Simulation summary

## vanadium monoxide in Pm$\bar{3}$m, double counting: following, bands: r2scan, kelvin: 600
r2SCAN+DMFT at 600 K, paramagnetic, with an assumed rate for phonons results
remark: with mostly assumed scattering
resistivity at 600 K by DMFT: 54 μΩ cm